First-principles data

When rutile MgF2 in P42/mnm is calculated with r2SCAN+rVV10, the total magnetic moment per formula unit is 0.00 μB.

When cubic samarium zirconate in No. 227 is calculated with r2SCANh (remark: 4f moments left out), the total magnetic moment per formula unit is 0.00 μB.